Computed values

At the r2SCAN+rVV10 level, Rb₂KUS₄ (P2/m) shows a band center ε_5f − E_VBM of occupied U states of -0.76 eV, a S 3p orbital occupancy per atom of 4.8 and a band center ε_3p − E_VBM of occupied S states of -1.57 eV.
According to r2SCAN with HSE06 band edges, Sc on Hf's site in orthorhombic-I HfO2 (Pbca) has a 300 K emission peak width (FWHM) for capture of a CBM electron by the 0 charge state of 0.65 eV.
At the LDA level, Na₃VTe₄ (P-43m) (remark: doubtful: it includes the strain energy of another functional's geometry) shows an enthalpy of formation of -0.40 eV per atom.
According to r2SCAN+rVV10, BaAg₂SnSe₄ (Ama2) has a closest Sn–Se contact distance of 2.52 angstrom, a closest Ag–Se contact distance of 2.62 angstrom and a closest Ba–Se contact distance of 3.33 angstrom.
At the r2SCAN+rVV10 level, Ba₂SrPt (Cmcm) shows a density of states at the Fermi energy including spin-orbit interaction of 0.60 per eV per atom.
At the r²SCAN level, ZnTeO₄ (P2/c) shows a shear modulus of 67 GPa and a Young's modulus of elasticity of 175 GPa.
According to r²SCAN, MgCd₂Hg₂Se₅ (I-4m2) (-2.4% [110] uniaxial strain) has a lowest ω_opt(Γ) (< 0 if imaginary) of 14.54 1/cm.
According to r2SCAN with HSE06 band edges, a vanadium atom occupying a magnesium lattice site in La₃MgAlS₇ (P6₃) (remark: further charges may be stable) has a 300 K emission peak width (FWHM) for capture of a CBM electron by the +1 charge state of 0.36 eV.
According to PBEsol, In₂Te (Immm) has a magnetic moment of 0.00 μB per atom.
At the r2SCAN with HSE06 band edges level, the point defect Va_Al in wurtzite aluminium nitride (under the most favorable growth conditions for the defect) shows an energy of defect formation with the Fermi level at the gap centre of 6.41 eV.
According to HSE06, Cs₂SrPbF₆ (Fm-3m) has a theoretical min. direct gap of 6.42 eV, a theoretical band gap in the presence of spin-orbit coupling of 5.67 eV and a theoretical E_g^dir (with SOC) of 5.74 eV.
At the r2SCAN+D3(BJ) level, Ba₂SeH₂ (I4/mmm) (remark: without LO-TO splitting) shows a highest Γ-point phonon frequency of 872 1/cm.
At the HSE06 level, BaNi₃ (R-3m) shows an atomic volume of 19.1 Å3/atom.
At the HSE06 level, Ba₄CaTe₅ (R-3m) shows an ion-clamped dielectric constant of 5.39, a refractive index of 2.32, a birefringence δ of 0.014, a reflectance R (hν < E_g) of 0.158 and an electronic polarizability α_e of 57.9 Å³ per formula unit.
At the r²SCAN level, Ni₃Rh (I4/mmm) shows a magnetization of 0.84 T and a degree of spin polarisation at the Fermi energy of -67 %.
According to r2SCAN+rVV10, P6₃/mmc Ti₂InN(0001) on P-6m2 MoC(10-11) has an ideal work of separation (W_sep) of 4.76 J m⁻², a minimum interfacial distance of 2.26 angstrom and a Φ(Ti₂InN) − Φ(MoC) of 0.884 eV.